Calculated properties

K2MnU3O11 (R-3c) by r2SCAN+U → saturation magnetisation μ_0M_s 0.23 T
Al₂Bi₂K₂O₇ (P3̄m1) by r2SCAN shifted to the HSE06 gap → static refractive index n(0) 1.80, high-frequency dielectric constant ε_∞ 3.24, refractive index at a wavelength of 589 nm 1.84, zero-frequency electronic birefringence Δn(0) 0.034, birefringence at a wavelength of 589 nm 0.043, Abbe value 25
HoPr₂K₃O₆ (C2/m) by r2SCAN shifted to the HSE06 gap → static refractive index n(0) 1.83, high-frequency dielectric constant ε_∞ 3.36, refractive index at a wavelength of 589 nm 1.86, zero-frequency electronic birefringence Δn(0) 0.088, birefringence at a wavelength of 589 nm 0.095, Abbe value 37
Al₄Ca (101) surface (I4/mmm), outermost layer half a layer of Ca, subsurface Al by r2SCAN → tensile surface stress τ averaged over in-plane directions 0.6 N/m
rorisite (CaClF) (P4/nmm), at 600 K by r2SCAN → phonon frequency below which 50% of the heat is carried 104 1/cm, phonon frequency below which 90% of the heat is carried 269 1/cm
Ga₂Pd₂ZrMg (P3̄m1) by r2SCAN → CIELAB lightness L* 73, redness (a*) 2, b* coordinate in CIELAB colour space -4, C* (CIELAB color) 5
FeZr₅Sb₂ (I4/mcm) by r2SCAN → V_zz at the Fe nucleus 1.80 ×10²¹ V/m², Fe quadrupolar asymmetry parameter η_Q 0.00, V_zz at the Sb nucleus 12.5 ×10²¹ V/m², Sb quadrupolar asymmetry parameter η_Q 0.97, unsigned quadrupole coupling constant (QCC) of Sb 164 MHz, position of the highest-frequency peak in the antimony NQR spectrum 43.6 MHz
GaMnSm₃S₇ (112̄0) surface (P6₃), outermost layer Sm, subsurface SmS₂ by r2SCAN (remark: 4f moments left out) → μ_loc (topmost Mn atoms) 4.16 μ_B
ordered ZrTa₁.₅Nb₀.₅N (P4mm), +0.8% biaxial strain in the (001) plane by PBEsol+SOC → electronic density of states near the Fermi level (within about 0.2 eV) 0.635 states/eV per atom
Pd₄Ti (I4/m) by r2SCAN → formation energy from the elements -0.48 eV per atom
Pb₃BrCl₅ (C2/m) by r2SCAN+rVV10 → computed minimum direct band gap 3.45 eV, computed band gap in the presence of spin-orbit coupling 2.57 eV
Zr₂CN (P4mm) by PBEsol → average volume per atom 12.3 Å^3/atom
Bi₂AgO₄ (P4/ncc), at 600 K by r2SCAN → third- to second-order force ratio F_3/F_2 in percent at classical thermal displacements 26, four-phonon share of heat-carrying phonon scattering in per cent 14, percentage of lattice thermal conductivity from wave-like tunnelling 19
matlockite-type GdOCl (001) surface, outermost layer Cl, subsurface Gd by r2SCAN → γ_surf 0.20 J/m²
Cd₃Lu (Cmcm) by r2SCAN → V_zz at the Lu nucleus -7.99 ×10²¹ V/m², Lu quadrupolar asymmetry parameter η_Q 0.47, unsigned quadrupole coupling constant (QCC) of Lu 674 MHz, position of the highest-frequency peak in the lutetium NQR spectrum 141 MHz
Al₃Pd₂Ca (P6/mmm) by r2SCAN → CIELAB lightness L* 76, redness (a*) 1, b* coordinate in CIELAB colour space 7, C* (CIELAB color) 7
La₆Sb₄O₁₂Te₃ (Fd3̄m) by r2SCAN with spin–orbit coupling → r2SCAN band gap with spin-orbit coupling 0.79 eV
AgPt₄Pd₅ (P4/mmm) by r2SCAN → magnetization M 0.23 μB per atom
PaSr₂Tl₃Te₆ (C2/m) by r2SCAN+rVV10 shifted to the HSE06 gap → refractive index n_b at 589 nm 3.19, n(589 nm) at 3° from the a axis 3.20, refractive index (589 nm, nearly ⊥ ab plane) 3.40
Zr2RuRh (Amm2) by r2SCAN → formation energy from the elements -0.75 eV per atom
IrMo₅ (Cmmm) by PBEsol → compression modulus 288 GPa
Hf3TiO8 (P-43m) by PBEsol → crystallographic density D_x 9.27 g/cc, energy relative to competing phases 33 meV/atom
LaC2 (C2/c) by r2SCAN → La 5d contribution to N(E_F) in states per eV per La atom 0.42, La 4f contribution to N(E_F) in states per eV per La atom 0.094, C 2p contribution to N(E_F) in states per eV per C atom 0.15
CuMnP₄ (P2/m) by PBEsol+DMFT → maximum dynamically screened moment of a d shell in the paramagnetic state 0.195 μ_B, largest equal-time local magnetic moment of any d shell 1.830 μ_B, QP mass enhancement 1.134